Simulation summary

* NdNbO4 in I4_1/amd: PBEsol energy to promote an f electron to empty band states (Hubbard-I limit) 7.0 eV
* NaHg in Pm-3m: r2SCAN formation energy per atom -0.25 eV per atom; vs experiment: NaHg (Cmcm): formation enthalpy -45.2 kJ/mol (298 K)
* Ba5Ag2Sn in I4/mcm, 119Sn Mössbauer resonance: r2SCAN Sn Mössbauer shift δ (w.r.t. CaSnO3 or SnO2) 1.90 mm/s, ΔEQ(Sn) -0.06 mm/s, principal EFG component Vzz at the Sn site 0.67 ×10²¹ V/m², Sn-site field-gradient asymmetry parameter 0.00
* HfSiO4 (110)/BaSe (100): r²SCAN+rVV10 with HSE06 band edges valence band discontinuity ΔEv (positive if higher in HfSiO4) -3.09 eV, conduction band discontinuity ΔEc (positive if higher in HfSiO4) 1.53 eV
* Ti2Ga3 on top of InGaP2 (110): r²SCAN with HSE06 band edges (remark: this method failed its lab check) ΦBn 0.78 eV, ΦBp 0.96 eV
* C12H16Br2N2Na2O7S2 in C2: r²SCAN+rVV10 bulk modulus K 13 GPa
* Ni(NH3)2C2O4 in C2/c: r²SCAN+U+rVV10 E above hull 37 meV atom⁻¹, density 2.03 g/cm^3
* Cs2NaFe(CN)6 in P2_1/c: r2SCAN hole effective mass at 5° from the c* axis 14 mₑ, hole effective mass along b 19 mₑ, valence-band hole effective mass at an angle of 5° to a 28 mₑ
* AuSe2O5 in C2/c, T/K = 300: r²SCAN+rVV10 median mean free path of heat carriers 25 nm, median vg of heat-carrying phonons 1.7 km s⁻¹, thermal-conductivity-weighted median phonon lifetime 16 ps
* Ni(SO4)2 in C2/m: r²SCAN+U+rVV10 and PBEsol+U optical permittivity ε_opt 7.46, ε0 − ε∞ 5.07, index of refraction 2.73, optical birefringence 2.231, below-gap reflectance 0.215, electronic contribution to the polarizability 21.9 Å³ per formula unit
* YAgS2 in P2/m: r2SCAN shortest Ag–S distance 2.48 Å, shortest Y–S distance 2.73 Å
* Fe50Co31W9B10 glass (at.%): r2SCAN (remark: a learned potential made the glass; some cells are partly ordered; this method failed its lab check) lattice thermal conductivity at 300 K 0.79 W/mK
* ordered Hg0.25Zn0.75Se0.25Te0.75 in Pmm2, [100], [010] shear strain component = +2.25%: LDA calculated lowest direct bandgap 0.403 eV
* Ho4NiGa12 in Im-3m, (110) surface, ending in half a plane of Ga over 2 Ga and Ho2NiGa2: r2SCAN electron work function 4.17 eV
* CaYBi in I4/mmm: r²SCAN+rVV10 principal EFG component Vzz at the Bi site -4.63 ×10²¹ V/m², Bi-site field-gradient asymmetry parameter 0.00, unsigned quadrupole coupling constant (QCC) of Bi 47.2 MHz, maximum bismuth nuclear quadrupole resonance (NQR) frequency 7.87 MHz
* Si2N3H in Cmc2_1: r²SCAN shifted to the HSE06 gap direct absorption onset at α = 1 μm⁻¹ 7.17 eV, calculated absorption onset relative to the band gap 0.59 eV, direct absorption onset at α = 10 μm⁻¹ 7.46 eV, coefficient of direct absorption for 589 nm light 0.00 per μm, ideal solar cell efficiency η (thickness L = 0.5 μm, direct absorption) 0.0 %
* K2PdF4 in C2/m: r2SCAN energy offset between the first and second valence bands 0.00 eV
* Rb2SrThS4 in P2/m, strontium vacancy: r²SCAN+rVV10 with HSE06 band edges (remark: further charges may be stable) emission linewidth at 300 K for electron capture by the -1 charge state 0.46 eV
* TiMo2Cr in F-43m: r2SCAN number of 3d electrons per titanium atom in filled states 2.8, centroid of the occupied Ti 3d PDOS (EF = 0) -1.69 eV, number of 4d electrons per molybdenum atom in filled states 5.3, centroid of the occupied Mo 4d PDOS (EF = 0) -2.30 eV, number of 3d electrons per chromium atom in filled states 5.1, centroid of the occupied Cr 3d PDOS (EF = 0) -1.74 eV
* Cd7S3SeTe3 in R3m: PBEsol density of states within about 0.4 eV of the Fermi energy 0.233 states/eV per atom
* GaTiVO6 in P4_2nm: r2SCAN principal EFG component Vzz at the Ga site 2.96 ×10²¹ V/m², Ga-site field-gradient asymmetry parameter 0.47, unsigned quadrupole coupling constant (QCC) of Ga 12.2 MHz, maximum gallium nuclear quadrupole resonance (NQR) frequency 6.33 MHz, principal EFG component Vzz at the Ti site -1.32 ×10²¹ V/m², Ti-site field-gradient asymmetry parameter 0.57
* PdCuAg14 in Amm2: r2SCAN average Bader charge of Pd -0.27 e, average Bader charge of Cu 0.15 e, average Bader charge of Ag 0.01 e
* SbO(AsO4) in P2_12_12_1, (010)-oriented surface: r²SCAN+rVV10 surface ionization potential (semilocal DFT) 9.79 eV, semilocal electron affinity χ = E_vac − EC 6.89 eV
* LiAg2Sb in I4/mmm: PBEsol total magnetic moment per atom 0.00 μB/atom